Calculated properties

r2SCAN run on Sr6ScGa(BO3)6 (R-3) finished: depth of the self-trapped electron level on B = 0.00 eV